Simulation summary

Pb5Se7 (space group C2/m, no. 12)
functional: DFT-PBEsol
volume of the unit cell (24 atoms): 668.9 Å³

PtNi (space group R-3m, no. 166)
functional: EAM (force field)
volume of the conventional unit cell (hexagonal axes): 75.94 Å³
number of atoms in the cell: 6

kochkarite (PbBi4Te7) (space group P-3m1, no. 164)
functional: PET-OMAD-S+D3(BJ) (machine-learned potential)
conventional cell volume (Z = 1): 378.9 Å³

WSi (space group P213, no. 198)
functional: DFT-r2SCAN
unit cell volume: 115.0 Å³
number of formula units Z: 4

Ca3Th2ZrN6 (space group C2/m)
functional: DFT-r2SCAN
cell volume: 376.8 Å³
number of atoms in the cell: 24
volume per atom: 15.70 Å³

half-Heusler ZrCoSb
functional: r2SCAN0
unit cell volume (Z = 4): 217.4 Å³

LiGeSbO5 (space group Cc, no. 9)
functional: r2SCAN+rVV10
unit cell volume (32 atoms): 382.4 Å³
volume per atom: 11.95 Å³

PbV2O6 (lead metavanadate) (space group C2/c, no. 15)
functional: DFT-r2SCAN
cell volume (36 atoms): 541.4 Å³

BaGa2MoS6 (space group P21, no. 4)
functional: DFT-r2SCAN
unit cell volume: 2029 Å³
number of formula units Z: 8

CsAcSSe (space group R3m, no. 160)
functional: LAK
unit cell volume (hexagonal axes, Z = 3): 456.2 Å³
volume per atom: 38.01 Å³

ScPdSb2 (space group P4/nmm)
functional: DFT-r2SCAN
unit-cell volume (8 atoms): 173.1 Å³
volume per atom: 21.64 Å³

AgAlS2 (silver aluminum sulfide) (space group P3m1, no. 156)
functional: DFT-PBEsol
unit cell volume: 71.44 Å³
number of atoms in the cell: 4

Cu2Ag (space group Cmcm, no. 63)
functional: r2SCAN+SOC
cell volume V (12 atoms): 161.6 Å³

W2Ta2Se7Te (space group P3m1)
functional: rev-vdW-DF2
unit-cell volume: 262.6 Å³
number of atoms in the cell: 12

Rb4SeTe (space group R-3m, no. 166)
functional: r2SCAN+D4
conventional cell volume (hexagonal axes): 850.0 Å³
number of formula units Z: 3

Sr39LaCu15CdO64 (space group P1, no. 1)
functional: r2SCAN+U
volume of the unit cell (120 atoms): 1709 Å³

Re3OsN (space group Pmm2)
functional: DFT-r2SCAN
cell volume: 251.6 Å³
number of formula units Z: 4
volume per atom: 12.58 Å³

RbInGa2I8 (space group P-3, no. 147)
functional: r2SCAN+rVV10
unit-cell volume: 524.6 Å³
number of formula units Z: 1
volume per atom: 43.72 Å³

rock-salt yttrium nitride (space group Fm-3m, no. 225)
functional: PET-OMat-S (machine-learned potential)
conventional cell volume (8 atoms): 117.9 Å³
volume per atom: 14.74 Å³

PdPt3In4 (space group Im-3m, no. 229)
functional: DFT-PBEsol
unit cell volume (Z = 2): 277.7 Å³

Zr4CoP (space group P4/mcc)
functional: DFT-r2SCAN
cell volume: 222.7 Å³
number of formula units Z: 2

NaAuTe (space group P63/mmc, no. 194)
functional: r2SCAN+rVV10
conventional cell volume (Z = 2): 154.0 Å³

Hf4In2CO (space group P-3m1, no. 164)
functional: PET-OMat-S (machine-learned potential)
unit cell volume (Z = 1): 140.1 Å³

CoV2Se4 (space group C2/m)
functional: DFT-r2SCAN
cell volume V (Z = 2): 264.5 Å³

Mn2Co8Ir10B (space group R3m, no. 160)
functional: DFT-r2SCAN
conventional cell volume (hexagonal axes): 803.2 Å³
number of formula units Z: 3

MgCd2TeO6 (space group Fm-3m, no. 225)
functional: SevenNet-l3i5 (machine-learned potential)
conventional cell volume (40 atoms): 492.2 Å³
volume per atom: 12.30 Å³

WN2 (tungsten dinitride) (space group P6422, no. 181)
functional: DFT-r2SCAN
volume of the conventional unit cell: 186.7 Å³
number of atoms in the cell: 9

VP (vanadium phosphide) (space group I41md, no. 109)
functional: r2SCAN+rVV10
volume of the unit cell (8 atoms): 105.0 Å³
volume per atom: 13.13 Å³

PtRh (space group P4/mmm)
functional: DFT-HSE06
unit cell volume: 28.58 Å³
number of formula units Z: 1
volume per atom: 14.29 Å³

Hf2ZrS6 (space group P-31m, no. 162)
functional: DFT-r2SCAN
unit-cell volume: 213.4 Å³
number of formula units Z: 1
volume per atom: 23.71 Å³

Gd2CoAl4Si2 (space group I4/mmm, no. 139)
functional: PET-OMat-S (machine-learned potential)
unit cell volume (Z = 2): 329.7 Å³
volume per atom: 18.32 Å³

IrPbTe4 (space group P2/m, no. 10)
functional: r2SCAN+rVV10
unit cell volume: 166.6 Å³
number of formula units Z: 1